First-principles data

Crystal  Symmetry  Functional  Result
sillenite-type bismuth silicon oxide  -  SCAN  conventional cell volume 1036 Å³; number of atoms in the cell 66
Ga2N5Sc3  I4/mmm, No. 139  PET-MAD-S 1.6 (machine-learned potential)  unit-cell volume 213.4 Å³; number of formula units Z 2; volume per atom 10.67 Å³
CGaGeNOZn  P3m1, No. 156  HSE06  volume of the unit cell 70.38 Å³; number of atoms in the cell 6
Sn2GeSe3  Cm  r2SCAN  cell volume (12 atoms) 320.2 Å³